{"formula": "Ag₂GaBO₄", "sg": "I4̄", "case": "Si-on-B substitution (Si_B)", "xc": "hybrid DFT (HSE06)", "remark": "further charges may be stable", "transition level below conduction band (+1/0) [eV]": 0.04}